DFT results

Bi3(TeO6)(BO3) in P63, bismuth-site vacancy; r²SCAN with HSE06 band edges (remark: further charges may be stable); (2-/3-) thermodynamic transition level above the valence band edge 1.37 eV; (2-/3-) thermodynamic transition level below the conduction band edge 2.66 eV